r²SCAN run on Sc6SbAs3S2 [C2/m] (remark: metallic, and in good metals electrons carry most of the heat) finished: ratio of bulk to shear moduli (K/G) = 1.49, vl = 6.04 km s⁻¹, shear wave velocity = 3.60 km s⁻¹, average sound speed v_avg = 3.98 km s⁻¹, Debye characteristic temperature = 434 K, minimal lattice thermal conductivity (k_min) = 0.99 W/(m·K)
r²SCAN run on Ni2Rh3Ir2 [P-1] (remark: metallic, and in good metals electrons carry most of the heat) finished: ratio of bulk to shear moduli (K/G) = 1.87, vl = 5.57 km s⁻¹, shear wave velocity = 3.11 km s⁻¹, average sound speed v_avg = 3.46 km s⁻¹, Debye characteristic temperature = 438 K, minimal lattice thermal conductivity (k_min) = 1.2 W/(m·K)
r²SCAN run on Ba3Sr3Ag4 [Amm2] (remark: metallic, and in good metals electrons carry most of the heat) finished: ratio of bulk to shear moduli (K/G) = 2.11, vl = 2.69 km s⁻¹, shear wave velocity = 1.45 km s⁻¹, average sound speed v_avg = 1.62 km s⁻¹, Debye characteristic temperature = 144 K, minimal lattice thermal conductivity (k_min) = 0.28 W/(m·K)
r²SCAN+U run on CrVF6 [R-3] finished: ratio of bulk to shear moduli (K/G) = 0.94, vl = 5.05 km s⁻¹, shear wave velocity = 3.35 km s⁻¹, average sound speed v_avg = 3.66 km s⁻¹, Debye characteristic temperature = 477 K, minimal lattice thermal conductivity (k_min) = 1.2 W/(m·K)
r²SCAN run on Hf2NbB2 [P4/mbm] (remark: metallic, and in good metals electrons carry most of the heat) finished: ratio of bulk to shear moduli (K/G) = 1.55, vl = 5.60 km s⁻¹, shear wave velocity = 3.29 km s⁻¹, average sound speed v_avg = 3.65 km s⁻¹, Debye characteristic temperature = 452 K, minimal lattice thermal conductivity (k_min) = 1.2 W/(m·K)
r²SCAN run on NiMn2S4 [Fd-3m] (remark: metallic, and in good metals electrons carry most of the heat) finished: ratio of bulk to shear moduli (K/G) = 1.93, vl = 5.59 km s⁻¹, shear wave velocity = 3.09 km s⁻¹, average sound speed v_avg = 3.45 km s⁻¹, Debye characteristic temperature = 400 K, minimal lattice thermal conductivity (k_min) = 1.0 W/(m·K)
r²SCAN run on SmMg2Cu9 [P63/mmc] (remark: metallic, and in good metals electrons carry most of the heat) finished: ratio of bulk to shear moduli (K/G) = 2.40, vl = 4.83 km s⁻¹, shear wave velocity = 2.50 km s⁻¹, average sound speed v_avg = 2.80 km s⁻¹, Debye characteristic temperature = 342 K, minimal lattice thermal conductivity (k_min) = 0.92 W/(m·K)
r²SCAN run on MgPt5Zn2 [I4/mmm] (remark: metallic, and in good metals electrons carry most of the heat) finished: ratio of bulk to shear moduli (K/G) = 2.88, vl = 4.27 km s⁻¹, shear wave velocity = 2.08 km s⁻¹, average sound speed v_avg = 2.34 km s⁻¹, Debye characteristic temperature = 284 K, minimal lattice thermal conductivity (k_min) = 0.78 W/(m·K)
r²SCAN run on Sc2Hf2C3 [C2/m] (remark: metallic, and in good metals electrons carry most of the heat) finished: ratio of bulk to shear moduli (K/G) = 1.28, vl = 6.31 km s⁻¹, shear wave velocity = 3.90 km s⁻¹, average sound speed v_avg = 4.30 km s⁻¹, Debye characteristic temperature = 524 K, minimal lattice thermal conductivity (k_min) = 1.3 W/(m·K)
r²SCAN run on YbSi2 [P6/mmm] (remark: metallic, and in good metals electrons carry most of the heat) finished: ratio of bulk to shear moduli (K/G) = 2.01, vl = 4.38 km s⁻¹, shear wave velocity = 2.40 km s⁻¹, average sound speed v_avg = 2.67 km s⁻¹, Debye characteristic temperature = 302 K, minimal lattice thermal conductivity (k_min) = 0.74 W/(m·K)
r²SCAN run on GaSbO3 [Cc] finished: ratio of bulk to shear moduli (K/G) = 1.08, vl = 4.20 km s⁻¹, shear wave velocity = 2.70 km s⁻¹, average sound speed v_avg = 2.97 km s⁻¹, Debye characteristic temperature = 360 K, minimal lattice thermal conductivity (k_min) = 0.89 W/(m·K)
r²SCAN run on Fe2RhPt3 [Cmmm] (remark: metallic, and in good metals electrons carry most of the heat) finished: ratio of bulk to shear moduli (K/G) = 2.54, vl = 4.73 km s⁻¹, shear wave velocity = 2.40 km s⁻¹, average sound speed v_avg = 2.69 km s⁻¹, Debye characteristic temperature = 331 K, minimal lattice thermal conductivity (k_min) = 0.90 W/(m·K)
r²SCAN run on Zr2IrP [P21/m] (remark: metallic, and in good metals electrons carry most of the heat) finished: ratio of bulk to shear moduli (K/G) = 2.19, vl = 5.37 km s⁻¹, shear wave velocity = 2.86 km s⁻¹, average sound speed v_avg = 3.20 km s⁻¹, Debye characteristic temperature = 362 K, minimal lattice thermal conductivity (k_min) = 0.89 W/(m·K)
r²SCAN run on La5Au2Zn [I4/mcm] (remark: metallic, and in good metals electrons carry most of the heat) finished: ratio of bulk to shear moduli (K/G) = 2.72, vl = 2.69 km s⁻¹, shear wave velocity = 1.34 km s⁻¹, average sound speed v_avg = 1.50 km s⁻¹, Debye characteristic temperature = 145 K, minimal lattice thermal conductivity (k_min) = 0.31 W/(m·K)
r²SCAN run on Ca3Mg2Pd4 [C2/m] (remark: metallic, and in good metals electrons carry most of the heat) finished: ratio of bulk to shear moduli (K/G) = 2.41, vl = 4.22 km s⁻¹, shear wave velocity = 2.18 km s⁻¹, average sound speed v_avg = 2.44 km s⁻¹, Debye characteristic temperature = 259 K, minimal lattice thermal conductivity (k_min) = 0.61 W/(m·K)
r²SCAN run on SrNiIrCu [R3m] (remark: metallic, and in good metals electrons carry most of the heat) finished: ratio of bulk to shear moduli (K/G) = 2.46, vl = 4.07 km s⁻¹, shear wave velocity = 2.09 km s⁻¹, average sound speed v_avg = 2.34 km s⁻¹, Debye characteristic temperature = 259 K, minimal lattice thermal conductivity (k_min) = 0.63 W/(m·K)